Calculations on GaLaTe2 in R-3m, no. 166 (temperature: 900, bands: hse06, carriers: electrons, doping: 19) with AMSET without the carriers' screening of phonons (r2SCAN's bands fitted to HSE06's, with spin-orbit coupling) yield an electron mobility at 900 K (AMSET) of 9 cm2/V·s, an electron mobility μ_e at 900 K along the second-highest-mobility axis (AMSET) of 11 cm2/V·s, a relative contribution of polar optical phonons to electron scattering in the pure crystal at 900 K of 96 %, a Fröhlich scattering rate for electrons in the pristine material at 900 K of 375.4 per ps, a μ_n from AMSET at 900 K and 10¹⁹ electrons/cm³ of 8 cm2/V·s and an AMSET n-type conductivity at 900 K for n = 10¹⁹ cm⁻³ of 14 S/cm.